We ran DFT (r2SCAN) on Ti7Co16Ge8Bi in Fm-3m, cubic and found that its compression modulus is 186 GPa.
We ran hybrid DFT (HSE06) on the V2MoO8 (150) surface in Cmm2, orthorhombic (terminated by half a plane of O, with O beneath, from the bulk band edges) and found that its E_vac − E_VBM is 9.4 eV.
When Na4Bi3InTe8 in R-3m is calculated with r2SCAN+rVV10, the bismuth electric field gradient (V_zz) is 3.57 ×10²¹ V/m², the quadrupole asymmetry parameter for bismuth is 0.22, the unsigned quadrupole coupling constant (QCC) of Bi is 36.5 MHz, the Bi NQR frequency ν_NQR (highest line) is 6.05 MHz, the indium electric field gradient (V_zz) is 0.29 ×10²¹ V/m² and the quadrupole asymmetry parameter for indium is 0.00.
We ran r2SCAN+U on SrNiIrO6 in P312, trigonal and found that its elastic shear modulus is 48.2 GPa, its elastic modulus (E) is 126 GPa, its Poisson coefficient is 0.31, its density is 6.13 g/cm^3, its bulk modulus B is 106 GPa and its universal anisotropic index is 0.81.
When PrB3O6 in C2/c is calculated with DFT (r2SCAN), the shortest B–O bond length is 1.33 angstrom and the shortest Pr–O bond length is 2.40 angstrom.
We ran DFT (r2SCAN) on Ti5NiZn4 in P4/mmm, tetragonal and found that its average Bader volume of Ti is 11.8 Å³, its average Bader volume of Ni is 16.9 Å³ and its average Bader volume of Zn is 18.4 Å³.
We ran hybrid DFT (HSE06) on RhPBr2 in P3m1, trigonal and found that its calculated direct band gap is 2.69 eV, its calculated E_g (with SOC) is 1.69 eV and its calculated lowest direct bandgap including spin-orbit interaction is 2.61 eV.
When ordered Au2In0.5Ga0.5Bi in P2/m, monoclinic is calculated with DFT (r2SCAN), the DOS at the Fermi level (SOC included) is 0.42 per eV per atom.
When RbVS2 in C2/c, monoclinic is calculated with r2SCAN+rVV10, the energy above the hull (EAH) is 73 meV/atom, the cohesive energy is 4.29 eV atom⁻¹ and the density is 3.06 g/cm^3.
We ran r2SCAN+rVV10 shifted to the HSE06 gap on C8H18BBr2NO2 in P-1 and found that its long-wavelength refractive index is 1.62, its high-frequency dielectric constant ε_∞ is 2.61, its real part of the complex refractive index at 589 nm is 1.63, its long-wavelength birefringence is 0.044, its Δn(589 nm) is 0.047 and its Abbe value is 55.
We ran DFT (r2SCAN) on Sr2RhPtGa4 in Amm2, orthorhombic and found that its elastic constant C44 is 20.5 GPa, its elastic constant C55 is 27.0 GPa and its elastic constant C66 is 52.5 GPa.
When TlLaF4 in P4/mmm, tetragonal is calculated with G0W0@r2SCAN (with r2SCAN's spin-orbit coupling added), the minimum vertical band gap from one-shot GW with spin-orbit coupling is 6.88 eV and the calculated minimum direct gap minus fundamental gap from G0W0 with spin-orbit coupling is 0.32 eV.
When C10H9NO2 in P2_1, monoclinic (1 GPa) is calculated with r2SCAN+D3(BJ), the lattice parameter a is 7.249 angstrom, the lattice parameter c is 13.07 angstrom, the density is 1.502 g/cm^3, the mean nearest-neighbour distance is 1.148 angstrom, the shortest O–X distance (X in the first shell) is 1.211 angstrom and the d_max from O to its first coordination shell is 1.215 angstrom.
When SrAuIn in P-6m2, hexagonal is calculated with DFT (r2SCAN), the electron occupation of the 5d subshell per gold atom is 9.7, the E_F-referenced center of mass of the occupied Au 5d partial DOS is -4.48 eV, the electron occupation of the 5s subshell per indium atom is 1.6, the E_F-referenced center of mass of the occupied In 5s partial DOS is -5.41 eV, the electron occupation of the 5p subshell per indium atom is 2.7 and the E_F-referenced center of mass of the occupied In 5p partial DOS is -1.86 eV.
When SnSb3 in Pmm2 is calculated with r2SCAN+rVV10, the formation energy from the elements is 0.0 eV atom⁻¹.
When CuAgO2 in I4_122, tetragonal is calculated with PBEsol+DMFT, the largest local d moment surviving at long times in the paramagnet is 0.355 μB, the max. d-shell μ_inst is 0.867 μB and the m*/m_band is 1.483.